DFT results

Task: estimate the r2SCAN result for Sc<sub>8</sub>GaSn<sub>2</sub> [C2/m].
Answer: energy above the hull (EAH) 115 meV/atom, atomization energy per atom 4.18 eV per atom, total DOS at the Fermi energy 0.86 per eV per atom, unrenormalized Sommerfeld coefficient γ<sub>0</sub> 22.4 mJ/(mol K²), D<sub>calc</sub> 4.33 g/cc and E<sub>form</sub> (SOC) -0.405 eV per atom

Task: estimate the r2SCAN result for SrCaAg10 [Pmmm].
Answer: energy above the hull (EAH) 3 meV/atom, atomization energy per atom 2.88 eV per atom, total DOS at the Fermi energy 0.35 per eV per atom, unrenormalized Sommerfeld coefficient γ<sub>0</sub> 10.0 mJ/(mol K²) and D<sub>calc</sub> 7.88 g/cc

Task: estimate the r2SCAN result for La<sub>4</sub>Ga<sub>2</sub>P [C2/m].
Answer: energy above the hull (EAH) 71 meV/atom, atomization energy per atom 4.41 eV per atom, total DOS at the Fermi energy 0.78 per eV per atom, unrenormalized Sommerfeld coefficient γ<sub>0</sub> 12.81 mJ/(mol K²) and D<sub>calc</sub> 5.71 g/cc

Task: estimate the r2SCAN result for TiPt<sub>12</sub>Sn<sub>3</sub> [P4/mmm].
Answer: energy above the hull (EAH) 0.0 meV/atom, atomization energy per atom 5.69 eV per atom, total DOS at the Fermi energy 0.30 per eV per atom, unrenormalized Sommerfeld coefficient γ<sub>0</sub> 11.2 mJ/(mol K²), D<sub>calc</sub> 17.81 g/cc and E<sub>form</sub> (SOC) -0.493 eV per atom

Q: What does r2SCAN give for LaY<sub>2</sub>MgAu<sub>4</sub> [R-3m]?
A: The energy above the hull (EAH) is 49 meV/atom, the atomization energy per atom is 4.27 eV per atom, the total DOS at the Fermi energy is 0.62 per eV per atom, the unrenormalized Sommerfeld coefficient γ<sub>0</sub> is 11.68 mJ/(mol K²), the D<sub>calc</sub> is 10.12 g/cc and the E<sub>form</sub> (SOC) is -0.848 eV per atom.

Task: estimate the r2SCAN result for La<sub>8</sub>Au<sub>2</sub>In [C2/m].
Answer: energy above the hull (EAH) 97 meV/atom, atomization energy per atom 4.09 eV per atom, total DOS at the Fermi energy 1.06 per eV per atom, unrenormalized Sommerfeld coefficient γ<sub>0</sub> 27.5 mJ/(mol K²), D<sub>calc</sub> 7.35 g/cc and E<sub>form</sub> (SOC) -0.403 eV per atom

Task: estimate the r2SCAN result for NbPd<sub>5</sub> [R32].
Answer: energy above the hull (EAH) 59 meV/atom, atomization energy per atom 4.79 eV per atom, total DOS at the Fermi energy 0.91 per eV per atom, unrenormalized Sommerfeld coefficient γ<sub>0</sub> 12.84 mJ/(mol K²) and D<sub>calc</sub> 11.41 g/cc

Q: What does r2SCAN+rVV10 give for Y<sub>6</sub>PtBi<sub>2</sub> [P-62m]?
A: The energy above the hull (EAH) is 9 meV/atom, the atomization energy per atom is 5.01 eV per atom, the total DOS at the Fermi energy is 0.55 per eV per atom, the unrenormalized Sommerfeld coefficient γ<sub>0</sub> is 11.70 mJ/(mol K²), the D<sub>calc</sub> is 7.52 g/cc and the E<sub>form</sub> (SOC) is -0.845 eV per atom.

Q: What does r2SCAN+rVV10 give for Co<sub>2</sub>MnNb<sub>4</sub>Se<sub>12</sub> [C2/m]?
A: The energy above the hull (EAH) is 28 meV/atom, the atomization energy per atom is 4.65 eV per atom, the total DOS at the Fermi energy is 0.22 per eV per atom, the unrenormalized Sommerfeld coefficient γ<sub>0</sub> is 9.7 mJ/(mol K²) and the D<sub>calc</sub> is 6.13 g/cc.

Task: estimate the r2SCAN result for Pd<sub>2</sub>NbIn [P4/mmm].
Answer: energy above the hull (EAH) 74 meV/atom, atomization energy per atom 4.64 eV per atom, total DOS at the Fermi energy 0.65 per eV per atom, unrenormalized Sommerfeld coefficient γ<sub>0</sub> 6.12 mJ/(mol K²) and D<sub>calc</sub> 10.41 g/cc

Task: estimate the r2SCAN result for CaHfZn<sub>17</sub> [R3m].
Answer: energy above the hull (EAH) 32 meV/atom, atomization energy per atom 1.93 eV per atom, total DOS at the Fermi energy 0.23 per eV per atom, unrenormalized Sommerfeld coefficient γ<sub>0</sub> 10.5 mJ/(mol K²), D<sub>calc</sub> 7.68 g/cc and E<sub>form</sub> (SOC) -0.166 eV per atom

Task: estimate the r2SCAN result for Zr8Ti [I4/mmm].
Answer: energy above the hull (EAH) 85 meV/atom, atomization energy per atom 5.49 eV per atom, total DOS at the Fermi energy 1.47 per eV per atom, unrenormalized Sommerfeld coefficient γ<sub>0</sub> 31.14 mJ/(mol K²) and D<sub>calc</sub> 6.34 g/cc

Q: What does r2SCAN+rVV10 give for Y<sub>2</sub>Sc<sub>2</sub>BiSb [I4mm]?
A: The energy above the hull (EAH) is 22 meV/atom, the atomization energy per atom is 4.64 eV per atom, the total DOS at the Fermi energy is 0.79 per eV per atom, the unrenormalized Sommerfeld coefficient γ<sub>0</sub> is 11.16 mJ/(mol K²), the D<sub>calc</sub> is 6.31 g/cc and the E<sub>form</sub> (SOC) is -0.881 eV per atom.

Task: estimate the r2SCAN result for V<sub>6</sub>Ga<sub>2</sub>N [I4/mmm].
Answer: energy above the hull (EAH) 12 meV/atom, atomization energy per atom 4.82 eV per atom, total DOS at the Fermi energy 0.59 per eV per atom, unrenormalized Sommerfeld coefficient γ<sub>0</sub> 12.51 mJ/(mol K²) and D<sub>calc</sub> 6.66 g/cc

Q: What does r2SCAN give for La<sub>2</sub>PdIn<sub>3</sub> [Pmm2]?
A: The energy above the hull (EAH) is 41 meV/atom, the atomization energy per atom is 3.93 eV per atom, the total DOS at the Fermi energy is 0.56 per eV per atom, the unrenormalized Sommerfeld coefficient γ<sub>0</sub> is 7.92 mJ/(mol K²) and the D<sub>calc</sub> is 7.46 g/cc.

Q: What does r2SCAN give for CaMg<sub>2</sub>Ga<sub>6</sub> [P6/mmm]?
A: The energy above the hull (EAH) is 86 meV/atom, the atomization energy per atom is 2.73 eV per atom, the total DOS at the Fermi energy is 0.34 per eV per atom, the unrenormalized Sommerfeld coefficient γ<sub>0</sub> is 7.29 mJ/(mol K²) and the D<sub>calc</sub> is 4.75 g/cc.